Computed values

[DFT (PBEsol)] MnNi6Zn [P4/mmm]: current weighted mean free path at 300 K = 20 nm, currents spin polarisation towards the majority = 55 %